Computed values

Within r2SCAN+rVV10, cubic LaPb$_{3}$(110) on top of hexagonal LaGa$_{2}$(10$\bar{1}$1) is found to have a work of separation (WoS) of 1.41 J/m2, a shortest distance across the interface of 2.75 Å and a V$_{CPD}$ of 0.20 eV.
Within DFT-r2SCAN, Al$_{5}$CoSc [P4/mmm, no. 123] (for T = 300 K) (remark: metallic, and in good metals electrons carry most of the heat; the lattice part leaves out scattering by electrons, so may be too high) is found to have a carrier thermal conductivity at 300 K according to the Wiedemann–Franz law of 68 W/m-K, a lattice component of thermal conductivity (κ$_{l}$) of 13 W/m-K, a lattice thermal conductivity without isotope scattering of 13 W/m-K, a κ$_{lat}$ (grain size 100 nm) of 8.7 W/m-K, a lattice thermal diffusivity (D$_{lat}$) of 5.7 mm²/s, a heat capacity at constant volume (C$_{v}$) of 2.27 MJ/(m³ K) and a specific-heat-weighted anharmonic phonon linewidth in percent of frequency of 0.76.